First-principles data

BaGa₂S₂Te₂ (Cccm), temp. 600 K
functional: r2SCAN+rVV10
cubic forces at classical thermal displacements percent of harmonic: 27
four phonon percent of heat carrying phonons scattering: 20
tunnelling percent of conductivity: 16

CoMn₂S₈Ti₂ (C2/m), temp. 600 K
functional: DFT (r2SCAN)
cubic forces at classical thermal displacements percent of harmonic: 27
four phonon percent of heat carrying phonons scattering: 11
tunnelling percent of conductivity: 29

N₃RuSr (P2/m), temp. 300 K
functional: DFT (r2SCAN)
cubic forces at classical thermal displacements percent of harmonic: 18
four phonon percent of heat carrying phonons scattering: 8
tunnelling percent of conductivity: 5

BaMo₂O₁₆P₄ (P2₁/c), temp. 300 K
functional: r2SCAN+U
cubic forces at classical thermal displacements percent of harmonic: 13

BaLaN₇Si₄ (P6₃mc), temp. 300 K
functional: DFT (r2SCAN)
cubic forces at classical thermal displacements percent of harmonic: 13
four phonon percent of heat carrying phonons scattering: 6
tunnelling percent of conductivity: 10

CaAl2Se4 (Cccm), at 300 K
functional: r2SCAN+rVV10
cubic forces at classical thermal displacements percent of harmonic: 16
four phonon percent of heat carrying phonons scattering: 10
tunnelling percent of conductivity: 7

Ba₂O₅Y₂ (C2/m), temp. 600 K
functional: DFT (r2SCAN)
cubic forces at classical thermal displacements percent of harmonic: 20
four phonon percent of heat carrying phonons scattering: 10
tunnelling percent of conductivity: 19

F₂O₃Sr₂Ti (P4/nmm), temp. 300 K
functional: DFT (r2SCAN)
cubic forces at classical thermal displacements percent of harmonic: 16
four phonon percent of heat carrying phonons scattering: 14
tunnelling percent of conductivity: 14

ordered Mg₀.₅Hg₀.₅Se (P3m1), temp. 300 K
functional: r2SCAN+rVV10
cubic forces at classical thermal displacements percent of harmonic: 27
four phonon percent of heat carrying phonons scattering: 37
tunnelling percent of conductivity: 5

Ba₂LaO₆Sb (R3̄), temp. 300 K
functional: DFT (r2SCAN)
cubic forces at classical thermal displacements percent of harmonic: 15
four phonon percent of heat carrying phonons scattering: 29
tunnelling percent of conductivity: 30

CuAu-ordered GaAs₀.₅P₀.₅, temp. 600 K
functional: DFT (r2SCAN)
cubic forces at classical thermal displacements percent of harmonic: 22
four phonon percent of heat carrying phonons scattering: 15
tunnelling percent of conductivity: 0.00

Ba₂ClF₇Ni₂ (P2₁/m), temp. 300 K
functional: r2SCAN+U
cubic forces at classical thermal displacements percent of harmonic: 22
four phonon percent of heat carrying phonons scattering: 15
tunnelling percent of conductivity: 25